Calculated properties

Q: What does r²SCAN+rVV10 give for melt-quenched amorphous AsTeSe (atomic ratio As:Te:Se = 37:29:34) (remark: a learned potential made the glass; this method failed its lab check; its conductivities tend to be low)?
A: The harmonic (Allen-Feldman) thermal conductivity at 600 K is 0.136 W m-1 K-1.